First-principles data

Within r2SCAN+rVV10, LiClO4·3H2O [P6_3mc, #186] is found to have a maximum phonon frequency of 3753 cm-1, a highest LO phonon frequency at Γ of 3753 cm-1, a phonon band centre of 946 cm-1, a ΘD from the first moment of the phonon DOS of 1814 K, a largest gap in the vibrational density of states (VDOS) of 1950 cm-1 and an E_ZPE of 175.8 meV/atom. Within r²SCAN, SrO2 [C2/c, #15] is found to have a maximum phonon frequency of 887 cm-1, a phonon band centre of 288 cm-1, a ΘD from the first moment of the phonon DOS of 553 K, a largest gap in the vibrational density of states (VDOS) of 456 cm-1, an E_ZPE of 53.6 meV/atom and a specific heat cv at 298 K of 0.522 kJ/(kg K). Within r²SCAN, Tl3LiF6 [Fm-3m, #225] is found to have a maximum phonon frequency of 468 cm-1, a phonon band centre of 174 cm-1, a ΘD from the first moment of the phonon DOS of 334 K, a largest gap in the vibrational density of states (VDOS) of 18 cm-1, an E_ZPE of 32.4 meV/atom and a specific heat cv at 298 K of 0.313 kJ/(kg K). Mn3O2F4 [P4_2/mnm, #136] was studied in r2SCAN+U, where its maximum phonon frequency equals 691 cm-1, its highest LO phonon frequency at Γ equals 689 cm-1, its phonon band centre equals 309 cm-1, its ΘD from the first moment of the phonon DOS equals 593 K, its largest gap in the vibrational density of states (VDOS) equals 31 cm-1 and its E_ZPE equals 57.5 meV/atom.